First-principles data

Calculations on Li4CuH5 (#166) with r2SCAN meta-GGA yield a number of electrons in occupied 3d states per Cu atom of 9.8, an occupied Cu 3d band center relative to the valence band maximum of -2.57 eV, a number of electrons in occupied 1s states per H atom of 1.5 and an occupied H 1s band center relative to the valence band maximum of -4.48 eV.
Calculations on Ca4HfTa3N8 (#166) with r2SCAN meta-GGA yield a number of electrons in occupied 5d states per Hf atom of 2.1, an E_F-referenced center of mass of the occupied Hf 5d partial DOS of -4.94 eV, a number of electrons in occupied 5d states per Ta atom of 2.9, an E_F-referenced center of mass of the occupied Ta 5d partial DOS of -4.84 eV, a number of electrons in occupied 2p states per N atom of 4.4 and an E_F-referenced center of mass of the occupied N 2p partial DOS of -4.65 eV.
With r2SCAN+rVV10, we obtain for KAg2SbBr8 (#2) a number of electrons in occupied 3p states per K atom of 6.0, an E_F-referenced center of mass of the occupied K 3p partial DOS of -13.16 eV, a number of electrons in occupied 4d states per Ag atom of 9.8, an E_F-referenced center of mass of the occupied Ag 4d partial DOS of -3.22 eV, a number of electrons in occupied 5s states per Sb atom of 1.7 and an E_F-referenced center of mass of the occupied Sb 5s partial DOS of -9.22 eV.
With r2SCAN meta-GGA, we obtain for RbSbClF3 (#2) a number of electrons in occupied 4p states per Rb atom of 6.0, an occupied Rb 4p band center relative to the valence band maximum of -8.53 eV, a number of electrons in occupied 5s states per Sb atom of 1.7, an occupied Sb 5s band center relative to the valence band maximum of -5.70 eV, a number of electrons in occupied 5p states per Sb atom of 1.3 and an occupied Sb 5p band center relative to the valence band maximum of -3.84 eV.